Simulation summary

With r2SCAN, we obtain for a (100)-oriented surface of Sc$_{2}$(SeO$_{3}$)(SeO$_{4}$)(TeO$_{3}$) (P2$_{1}$/c, monoclinic) (outermost layer half a layer of O, subsurface half a layer of O and Te, from the bulk band edges) an E$_{vac}$ − E$_{CBM}$ of 3.2 eV.
With HSE06, we obtain for a (010)-oriented surface of bismuth niobium oxide BiNbO$_{4}$ (C2/c, monoclinic) (11.2 Å thick film) an E$_{vac}$ − E$_{CBM}$ of 4.3 eV.
Calculations on a (001)-oriented surface of hafnium iron germanide HfFeGe (P4/nmm, tetragonal) (6.2 Å thick film) with LDA yield an E$_{vac}$ − E$_{CBM}$ of 3.4 eV.
With r2SCAN, we obtain for a (0001)-oriented surface of lithium niobium oxide Li$_{7}$NbO$_{6}$ (R3, rhombohedral) (outermost layer 3 Li, subsurface 3 O and Nb, from the bulk band edges) an E$_{vac}$ − E$_{CBM}$ of 0.3 eV.